Crystal; Symmetry; System; Method; Result
zinc-blende SnGe; -; -; r2SCAN; "phonon free energy Fph(50 K) 27 meV atom⁻¹; phonon free energy Fph(100 K) 22 meV atom⁻¹; phonon free energy Fph(200 K) 0.0 meV atom⁻¹; phonon free energy Fph(298 K) -34 meV atom⁻¹; phonon free energy Fph(600 K) -180 meV atom⁻¹; phonon free energy Fph(1000 K) -433 meV atom⁻¹"
Hf3B4; Immm; at 10 GPa; v2-sregTM; calculated band-gap energy 0.0 eV
tetragonal SnK2Cl6; -; -; r2SCAN+rVV10; average electron effective mass 0.62 m_0
SnPt2Se6; C2/m; -; HSE06; calculated monolayer band gap 1.72 eV